{"compound": "cubic Zn₃BeTe₄", "space_group": "P4̄3m", "method": "r²SCAN+rVV10", "r2SCAN-BTE κl ∥ a at 300 K [W m⁻¹ K⁻¹]": 16.46, "b-axis lattice thermal conductivity at 300 K from the Boltzmann transport equation with r2SCAN [W m⁻¹ K⁻¹]": 16.46, "phonon thermal conductivity along the c axis at 300 K from r2SCAN Boltzmann transport calculations [W m⁻¹ K⁻¹]": 16.46, "phonon mean free path at 50% cumulative lattice thermal conductivity at 300 K (BTE, r2SCAN) [nm]": 300.2, "direction-averaged phonon thermal conductivity of the isotopically pure crystal at 300 K from the Boltzmann transport equation with r2SCAN [W m⁻¹ K⁻¹]": 17.30, "four-phonon scattering rate of heat-carrying phonons normalized to their total rate at 300 K (Boltzmann equation, r2SCAN functional) [%]": 15.3}
{"compound": "V5B6", "space_group": "Cmmm", "system": "(111) surface", "method": "r2SCAN meta-GGA", "work function φ [eV]": 4.66}
{"compound": "hexagonal V₂AlC(0001) covered by cubic LaMg₂(111)", "method": "r²SCAN+rVV10", "interface separation energy [J m⁻²]": 2.83, "minimum interfacial distance [angstrom]": 2.39, "contact potential difference Φ(LaMg₂) − Φ(V₂AlC) [eV]": -1.78}
{"compound": "monoclinic Rb₂SiTeSe₂", "space_group": "C2/m", "method": "HSE06 hybrid DFT", "theoretical smallest direct gap [eV]": 2.65, "theoretical SOC-corrected band gap [eV]": 2.32, "theoretical lowest direct bandgap including spin-orbit interaction [eV]": 2.49}
{"compound": "TmNiGa4", "space_group": "Cmcm", "system": "(112) surface", "method": "r2SCAN meta-GGA", "remark": "on (112), S next to Ni and Tm, H to Tm", "r2SCAN activation energy for dissociation of adsorbed H₂S [eV]": 0.31, "transition-state energy ETS for dissociative adsorption of H₂S (r²SCAN) [eV]": -0.539}
{"compound": "monoclinic C₂₆H₁₂Cl₄GaSe₁₄", "space_group": "P2₁/m", "method": "PBEsol+D3(BJ)", "remark": "doubtful: the average over energy may be far from the value at the Fermi level itself, and can even change the other way", "mean density of states in a window of roughly ±0.4 eV centred on EF [states/eV per atom]": 0.055}
{"compound": "hexagonal HoZnIn", "space_group": "P6₃/mmc", "method": "r2SCAN meta-GGA", "holmium 5d density of states at the Fermi energy per eV per holmium atom": 1.20, "zinc 3d density of states at the Fermi energy per eV per zinc atom": 0.020, "indium 5s density of states at the Fermi energy per eV per indium atom": 0.008, "indium 5p density of states at the Fermi energy per eV per indium atom": 0.38}
{"compound": "tetragonal strontium gallium tantalate (Sr₂GaTaO₆)", "space_group": "I4/m", "system": "Ga on the Ta site", "method": "r²SCAN with HSE06 band edges", "unpaired-electron count n_unp at a net charge of 0": 2, "unpaired-electron count n_unp at a net charge of -1": 1, "unpaired-electron count n_unp at a net charge of -2": 0.00}